First-principles data

Crystal	Space group	Case	Theory	Remark	Conduction-band effective mass [m_0]
Hf2S4Se2Ti	Cm	-	rVV10	doubtful	0.69
LaCdPS	R-3m	+1.8% shear strain between [0001] and [1-100]	PBEsol	-	0.18
monoclinic lead phosphate	-	-	r2SCAN+rVV10	-	0.89
Te8Tl4UY3	R-3m	-	r2SCAN+rVV10	-	0.84
MnPbTeO6	P312	-	r2SCAN	not the ground state	0.87
ordered Na2Se0.75S0.25	Pm-3m	-	mBJ	-	0.39
ordered Rb0.6Na0.4I	Immm	-	r2SCAN	-	0.31
C2H6N10O2	P-1	+1% biaxial strain in the (001) plane	r2SCAN+D3(BJ)	doubtful	4.92